Calculated properties

crystal; symmetry; theory; remark; magnetic moment [μB per formula unit]
Y2Ge3; Immm; DFT-r2SCAN; -; 0.00
NaLiAl2TiSi3O12; P21; DFT-r2SCAN; -; 0.00
tetragonal BaIr₂Ga₂; I4/mmm; DFT-PBE; -; 0.00
CaNiRuB2; Fdd2; DFT-r2SCAN; -; 0.00
Y5Mo2O12; C2/m; DFT-r2SCAN; -; 1.00
monoclinic LaBi₃O₄S₂; P2₁; DFT-r2SCAN; -; 0.00
CoNiCu; P3m1; PBEsol+SOC; other calculations of this phase find no net moment; 2.08
cubic Cu₂SiO₄; Fd3̄m; DFT-PBEsol; another spin order may be lower; 2.00
tetragonal CaIr₂Ge₂; I4/mmm; DFT-r2SCAN; -; 0.00
monoclinic Na₂U₂SnSe₆; C2/m; r2SCAN+rVV10; -; 4.00
BaY2Se4; Pnma; DFT-r2SCAN; -; 0.00
BaBi2; Cmcm; r2SCAN+rVV10; -; 0.00
monoclinic lanthanum orthoniobate; P2/c; DFT-r2SCAN; -; 0.00
Na4YNp3Se8; R-3m; r2SCAN+rVV10; -; 12.0
hexagonal MoReTe₄; P6̄m2; DFT (LDA); -; 0.00
cubic Ti₃Zn; Pm3̄m; DFT-r2SCAN; -; 0.00